Simulation summary

- Sc4NS3 (Cmmm): r²SCAN DOS within ~0.2 eV of E_F 0.365 states/eV per atom
- SrSn2Cl6·5H2O (C2/c): r2SCAN+rVV10 rms atomic displacement of strontium per Cartesian direction at 0 K 0.047 angstrom, rms atomic displacement of tin per Cartesian direction at 0 K 0.049 angstrom, rms atomic displacement of oxygen per Cartesian direction at 0 K 0.077 angstrom, rms atomic displacement of hydrogen per Cartesian direction at 0 K 0.160 angstrom, rms atomic displacement of chlorine per Cartesian direction at 0 K 0.067 angstrom
- CoRu3Ni4 (P4/mmm): GGA-PBEsol lowest Γ-point phonon frequency excluding acoustic modes (imaginary reported as negative) 86.21 1/cm
- Na3SbO4 (P2/c): r²SCAN Fröhlich coupling constant α for electrons 2.52, conduction-band polaron binding energy 134 meV, polaronic electron mass 0.67 mₑ, hole polaron coupling constant (Froehlich alpha) 10.9, mean longitudinal optical phonon energy 51 meV
- Sc4PtAg2Ga (R-3m): vdW-DF-cx DOS within ~0.2 eV of E_F 0.797 states/eV per atom
- Y2Ag3Cd3 (R3m): r²SCAN ε_2 at 3 eV excluding the intraband (Drude) term 11, ε_2 at 5 eV excluding the intraband (Drude) term 9.0
- wolframite InTaO4 (P2/c), neutral Ta vacancy, Ta-rich: r²SCAN E_form 16.2 eV
- Ca2MgAs2 (Cmc2_1), Cr-for-Mg substitution (Cr_Mg): HSE charge-state transition level (+1/0) referenced to the VBM 0.27 eV, donor ionization energy (+1/0) 1.62 eV, acceptor ionization energy (0/-1) 0.96 eV, charge-state transition level (0/-1) under the CBM 0.94 eV
- SrCuAs (P63/mmc), electrons: HSE06 + SOC Seebeck coefficient at 300 K and a carrier concentration of 1e+18 cm⁻³ -594 μV K⁻¹, Seebeck coefficient at 300 K and a carrier concentration of 1e+19 cm⁻³ -396 μV K⁻¹, Seebeck coefficient at 300 K and a carrier concentration of 1e+20 cm⁻³ -204 μV K⁻¹, Seebeck coefficient at 300 K and a carrier concentration of 1e+21 cm⁻³ -56 μV K⁻¹
- ScHf4Ru5 (P4/mmm): r²SCAN real relative permittivity (n² − k²) at 633 nm 3.8, dielectric loss factor ε″ at 633 nm wavelength 25
- Fm-3m Ir(111) on Fm-3m Cs2ZrCl6(111): r2SCAN+rVV10 shortest nearest-neighbour distance across the interface 3.07 angstrom, interfacial dipole shift 1.35 eV
- amorphous MoTaSi alloy (atomic ratio Mo:Ta:Si = 50:18:32): r²SCAN (remark: a learned potential made the glass) dens. 9.65 g/cm3